DFT results

Calculations on Ce<sub>2</sub>RuZn<sub>4</sub> (space group P4/nmm) with r2SCAN yield an electrons per atom (filled shells, Zn 3d) of 9.9 and a band centre from the Fermi level (filled shells, Zn 3d) of -7.64 eV.

Calculations on an antimony vacancy (V<sub>Sb</sub>) in Sr<sub>3</sub>SbBO<sub>3</sub> (space group P6<sub>3</sub>/mmc) with r2SCAN with HSE06 band edges yield a zero phonon line (electron capture at charge +2) of 2.10 eV, a relaxation energy (electron capture at charge +2) of 0.48 eV, a mean phonon energy (electron capture at charge +2) of 37 meV, a lower bound on the Huang Rhys factor (electron capture at charge +2) of 13.1, a classical barrier to nonradiative capture (electron capture at charge +2) of 1.38 eV and an emission peak if radiative (electron capture at charge +2) of 1.62 eV.

Calculations on the (100) facet of BiAs<sub>3</sub>Se<sub>6</sub> (space group P2<sub>1</sub>/m) (21.9 Å film) with r2SCAN yield a surface electron affinity of 4.84 eV.

With r2SCAN, we obtain for In3GaB2As6 (space group P3m1) a lowest optical phonon at the zone centre (negative if imaginary) of 31.69 cm⁻¹.